Calculated properties

Zr4As3P (P-3m1) / r2SCAN / average partial charge on zirconium by Bader partitioning 1.67 e / average partial charge on arsenic by Bader partitioning -1.59 e / average partial charge on phosphorus by Bader partitioning -1.89 e
WNi<sub>7</sub> (I4/mmm) / vdW-DF-C09 / N(E) within ~0.2 eV of E<sub>F</sub> 0.996 states/eV per atom
CsGdHgSe3 (Cmcm) / r2SCAN+rVV10 / Néel temperature 2.9 K / T<sub>ord</sub> (mean field) 7.2 K / asymptotic Curie temperature -7.9 K / magnon bandwidth 0.53 meV / speed of the fastest magnons 0.29 km s⁻¹
Pt3SiGe4 (Pm) / PBEsol / wavenumber of the lowest-lying optical phonon at the Brillouin zone centre (negative if imaginary) 54.77 cm⁻¹
CsMgGaBr<sub>4</sub> (P2<sub>1</sub>/m) / r2SCAN+rVV10 / energy separation between the two highest valence bands 0.02 eV
CaMgP<sub>2</sub>O<sub>7</sub> (P-1) / r2SCAN / elastic tensor component C<sub>24</sub> -7.0 GPa / elastic tensor component C<sub>25</sub> -0.9 GPa / elastic tensor component C<sub>26</sub> 19.0 GPa / elastic tensor component C<sub>34</sub> -13.1 GPa / elastic tensor component C<sub>35</sub> -16.4 GPa / elastic tensor component C<sub>36</sub> -14.7 GPa
Cd<sub>2</sub>MnPaO<sub>6</sub> (P-1) / HSE06 / largest unsigned sphere-projected magnetic moment among manganese sites 3.37 Bohr magnetons
Pd(111)/1L SnO contact / r2SCAN+rVV10 with HSE06 band edges (remark: this method failed a lab check: a barrier's change between two contacts, against spectra) / Φ<sub>Bn</sub> 1.86 eV / Φ<sub>Bp</sub> 2.128 eV
V5Zn (Cmmm) / r2SCAN / average partial charge on vanadium by Bader partitioning 0.17 e / average partial charge on zinc by Bader partitioning -0.84 e
Sr<sub>3</sub>Mg<sub>2</sub>Cu<sub>2</sub>As<sub>4</sub> (P-3m1), (01-11) slab, terminated by Sr (out of SrAs) over Cu, As (out of SrAs) and As, from the bulk band edges / r2SCAN / surface ionisation energy 2.1 eV
LiPd5Tl2 (I4/mmm) / r2SCAN / partial DOS of Pd 4d states at E<sub>F</sub> per eV and Pd atom 0.31 / partial DOS of Tl 6s states at E<sub>F</sub> per eV and Tl atom 0.16 / partial DOS of Tl 6p states at E<sub>F</sub> per eV and Tl atom 0.27
Pr<sub>4</sub>NS<sub>3</sub>Cl<sub>3</sub> (P6<sub>3</sub>mc) / r2SCAN / vibrational free energy at 50 K 34 meV per atom / vibrational free energy at 100 K 29 meV per atom / vibrational free energy at 200 K 9 meV per atom / vibrational free energy at 298 K -21 meV per atom / vibrational free energy at 600 K -157 meV per atom / vibrational free energy at 1000 K -395 meV per atom
Pd<sub>2</sub>Pt<sub>8</sub>In (C2/m) / r2SCAN / enthalpy of formation -0.2 eV per atom
VW4Cr5 (P4/mmm) / r2SCAN / ε<sub>2</sub>^inter(0.5 eV) 49 / ε<sub>2</sub>^inter(0.75 eV) 31 / ε<sub>2</sub>^inter(1 eV) 32 / ε<sub>2</sub>^inter(1.25 eV) 35 / ε<sub>2</sub>^inter(1.5 eV) 40 / ε<sub>2</sub>^inter(2 eV) 34
Na<sub>2</sub>UN<sub>3</sub> (C2/m) / r2SCAN / b-axis electron effective mass 1.5 m_0 / electron effective mass m* along a direction tilted 5° from the reciprocal axis a* 2.5 m_0 / effective electron mass at 5° to the c direction 6.8 m_0
Zr<sub>6</sub>AlO (R-3), (11-20) slab, thickness t = 12.5 Å / PBEsol / surface formation energy 2.1 J m⁻²
YHf<sub>4</sub>Ru<sub>5</sub> (P4/mmm) / PBEsol / enthalpy of formation -0.7 eV per atom
amorphous Sb17Se83 / r2SCAN+rVV10 (remark: this method failed its lab check; its conductivities tend to be low) / thermal diffusivity at 300 K 0.105 mm²/s
Na2MnHf2Te6 (C2/m) / r2SCAN+rVV10 / 3d-projected electron count per Mn site in the occupied bands 5.4 / Mn 3d-band center vs. VBM (occupied states) -3.26 eV / 5d-projected electron count per Hf site in the occupied bands 2.7 / 5s-projected electron count per Te site in the occupied bands 1.8 / Te 5s-band center vs. VBM (occupied states) -10.96 eV / 5p-projected electron count per Te site in the occupied bands 4.7
TaV<sub>4</sub>W (F-43m) / r2SCAN / partial DOS of Ta 5d states at E<sub>F</sub> per eV and Ta atom 0.045 / partial DOS of V 3d states at E<sub>F</sub> per eV and V atom 0.27 / partial DOS of W 5d states at E<sub>F</sub> per eV and W atom 0.040
SrSn<sub>3</sub>S<sub>4</sub> (Pm) / HSE06, on the structure from r2SCAN, of the electrons alone, at long wavelengths / refractive index from the HSE06 hybrid functional 3.159 / birefringence Δn calculated with HSE06 0.286
Na<sub>2</sub>HgO<sub>2</sub> (I4/mmm), mercury self-interstitial, in the growth limit that most favours this defect / r2SCAN with HSE06 band edges (remark: further charges may be stable) / formation energy (charge 0, Fermi level at VBM) 2.74 eV
CrAuS₄ (P2/m), at 300 K / r2SCAN / frequency at which the normalised accumulated lattice thermal conductivity reaches 50% 73 cm⁻¹ / frequency at which the normalised accumulated lattice thermal conductivity reaches 90% 148 cm⁻¹
Ba<sub>8</sub>Sr<sub>6</sub>Ir (R-3), lanthanum substitutional on barium (12-fold site), on 1 of 16 sublattice sites / OFR2 (remark: doubtful: it includes the strain energy of another functional's geometry) / substitution energy 0.9 eV